Within r2SCAN, SrLaCuS3 [Cmcm] is found to have an energy separation between the two highest valence bands of 0.00 eV.
Within r2SCAN, CsNaMoO4·2H2O [P212121] is found to have an energy separation between the two highest valence bands of 0.00 eV.
Rb4GeSiS6 [Cm] was studied in r²SCAN+rVV10, where its energy separation between the two highest valence bands equals 0.00 eV.
hexagonal GST124 was studied in r²SCAN+rVV10, where its energy separation between the two highest valence bands equals 0.70 eV.